{"compound": "La2PtSi3", "space_group": "Fmmm", "method": "r2SCAN meta-GGA", "density [g/cm³]": 7.00, "energy above competing phases [meV/atom]": -72, "cohesive energy [eV/atom]": 5.69, "states at Fermi level [per eV per atom]": 0.62}
{"compound": "BeVO6As", "space_group": "P1", "method": "r2SCAN meta-GGA", "density [g/cm³]": 3.25, "energy above competing phases [meV/atom]": 3, "cohesive energy [eV/atom]": 5.28}
{"compound": "BiInTl", "space_group": "P6_3/mmc", "method": "r2SCAN meta-GGA", "density [g/cm³]": 9.73, "energy above competing phases [meV/atom]": 28, "cohesive energy [eV/atom]": 2.28, "states at Fermi level [per eV per atom]": 0.42}
{"compound": "Na5KH4F2", "space_group": "C2/m", "method": "r2SCAN+rVV10", "density [g/cm³]": 1.90, "energy above competing phases [meV/atom]": 43, "cohesive energy [eV/atom]": 2.63}
{"compound": "NbNaB4", "space_group": "P6/mmm", "method": "DFT (PBE)", "density [g/cm³]": 4.23, "energy above competing phases [meV/atom]": 15, "cohesive energy [eV/atom]": 5.88, "states at Fermi level [per eV per atom]": 0.06}
{"compound": "SbAsO3", "space_group": "Pbca", "method": "r2SCAN+rVV10", "density [g/cm³]": 5.01, "energy above competing phases [meV/atom]": 32, "cohesive energy [eV/atom]": 4.24}
{"compound": "SnTaCs3Sb4", "space_group": "P2_1", "method": "r2SCAN meta-GGA", "density [g/cm³]": 4.78, "energy above competing phases [meV/atom]": 131, "cohesive energy [eV/atom]": 2.95}
{"compound": "WRaO4", "space_group": "I4_1/amd", "method": "r2SCAN meta-GGA", "density [g/cm³]": 6.39, "energy above competing phases [meV/atom]": 44, "cohesive energy [eV/atom]": 6.25}
{"compound": "ScPd2Pb", "space_group": "Fm-3m", "method": "r2SCAN meta-GGA", "density [g/cm³]": 10.56, "energy above competing phases [meV/atom]": 9, "cohesive energy [eV/atom]": 4.46, "states at Fermi level [per eV per atom]": 0.44}
{"compound": "CrMnO3", "space_group": "Ibca", "method": "r2SCAN+U", "density [g/cm³]": 4.99, "energy above competing phases [meV/atom]": 24}
{"compound": "vacancy-ordered double perovskite potassium hexachloropalladate", "space_group": "Fm-3m", "method": "r2SCAN+rVV10", "density [g/cm³]": 2.96, "energy above competing phases [meV/atom]": -117, "cohesive energy [eV/atom]": 3.04}
{"compound": "La2PI", "space_group": "R-3m", "method": "r2SCAN+rVV10", "density [g/cm³]": 5.83, "energy above competing phases [meV/atom]": -45, "cohesive energy [eV/atom]": 5.05, "states at Fermi level [per eV per atom]": 0.40}
{"compound": "G-phase Ni16Hf6Si7", "method": "r2SCAN meta-GGA", "density [g/cm³]": 10.10, "energy above competing phases [meV/atom]": -96, "cohesive energy [eV/atom]": 5.80, "states at Fermi level [per eV per atom]": 0.50}
{"compound": "TiCuS2", "space_group": "P3m1", "method": "r2SCAN meta-GGA", "density [g/cm³]": 4.33, "cohesive energy [eV/atom]": 4.69, "states at Fermi level [per eV per atom]": 0.18}
{"compound": "U4Re7Si6", "space_group": "Im-3m", "method": "r2SCAN meta-GGA", "density [g/cm³]": 14.48, "cohesive energy [eV/atom]": 6.52, "states at Fermi level [per eV per atom]": 0.51}
{"compound": "TiNbC2", "space_group": "P4/mmm", "method": "DFT (PBEsol)", "density [g/cm³]": 6.524, "mean distance to the nearest neighbour [Å]": 2.184, "mean distance from Ti to its 6 nearest neighbours [Å]": 2.189, "mean distance from Nb to its 6 nearest neighbours [Å]": 2.189}
{"compound": "PtRhSi2", "space_group": "P2_1/m", "method": "r2SCAN meta-GGA", "density [g/cm³]": 10.20, "cohesive energy [eV/atom]": 5.94, "states at Fermi level [per eV per atom]": 0.14}
{"compound": "Ag4Ca7Si4", "space_group": "Immm", "method": "r2SCAN meta-GGA", "density [g/cm³]": 3.71, "energy above competing phases [meV/atom]": 22, "cohesive energy [eV/atom]": 3.43, "states at Fermi level [per eV per atom]": 0.39}
{"compound": "rubidium tribromide", "space_group": "I4/mcm", "method": "r2SCAN meta-GGA", "density [g/cm³]": 3.57, "energy above competing phases [meV/atom]": 34, "cohesive energy [eV/atom]": 2.22}
{"compound": "CaBaLi", "space_group": "P6_3/mmc", "method": "r2SCAN meta-GGA", "density [g/cm³]": 2.34, "cohesive energy [eV/atom]": 1.82, "states at Fermi level [per eV per atom]": 0.81}
{"compound": "ZnBaSb", "space_group": "Immm", "method": "r2SCAN meta-GGA", "density [g/cm³]": 5.62, "energy above competing phases [meV/atom]": 89, "cohesive energy [eV/atom]": 2.84, "states at Fermi level [per eV per atom]": 0.40}
{"compound": "CrTlRbF4", "space_group": "I-4m2", "method": "r2SCAN+U", "density [g/cm³]": 5.08}
{"compound": "Zn4Cu2PtRh", "space_group": "I4/mmm", "method": "r2SCAN meta-GGA", "density [g/cm³]": 10.79, "cohesive energy [eV/atom]": 3.44, "states at Fermi level [per eV per atom]": 0.314}
{"compound": "Cd2LaGe2", "space_group": "P-3m1", "method": "DFT (PBEsol)", "density [g/cm³]": 7.006, "mean distance to the nearest neighbour [Å]": 2.778, "lattice constant a [Å]": 4.448, "lattice constant c [Å]": 7.039, "mean distance from the Cd site to its 4 nearest neighbours [Å]": 2.730}
{"compound": "BaGe4O9", "space_group": "P-6c2", "method": "r2SCAN meta-GGA", "density [g/cm³]": 4.78, "energy above competing phases [meV/atom]": 22, "cohesive energy [eV/atom]": 5.16, "experimental value": "BaGe4O9 (hexagonal): density 5.09 g/cm³"}
{"compound": "CrLiO3F", "space_group": "P6_3mc", "method": "r2SCAN+rVV10", "density [g/cm³]": 3.06, "energy above competing phases [meV/atom]": 73, "cohesive energy [eV/atom]": 4.60}
{"compound": "Ni8CoY3", "space_group": "R-3m", "method": "r2SCAN meta-GGA", "density [g/cm³]": 7.77, "energy above competing phases [meV/atom]": 31, "cohesive energy [eV/atom]": 4.82, "states at Fermi level [per eV per atom]": 0.93}
{"compound": "Li3SrNi3N3", "space_group": "Pmm2", "method": "r2SCAN+rVV10", "density [g/cm³]": 4.13, "energy above competing phases [meV/atom]": 31, "cohesive energy [eV/atom]": 4.03, "states at Fermi level [per eV per atom]": 0.33}
{"compound": "Ba2BiSbO6", "space_group": "R-3", "method": "r2SCAN meta-GGA", "density [g/cm³]": 7.41, "energy above competing phases [meV/atom]": -42, "cohesive energy [eV/atom]": 4.83}
{"compound": "beta-hafnium nitride iodide", "method": "r2SCAN+rVV10", "density [g/cm³]": 8.57, "energy above competing phases [meV/atom]": 41, "cohesive energy [eV/atom]": 5.95}
{"compound": "MgNb2N4", "space_group": "P41212", "method": "r2SCAN meta-GGA", "density [g/cm³]": 5.11, "energy above competing phases [meV/atom]": 27, "cohesive energy [eV/atom]": 5.94}
{"compound": "IrLiSi", "space_group": "Fdd2", "method": "r2SCAN meta-GGA", "density [g/cm³]": 10.50, "cohesive energy [eV/atom]": 5.02, "states at Fermi level [per eV per atom]": 0.05}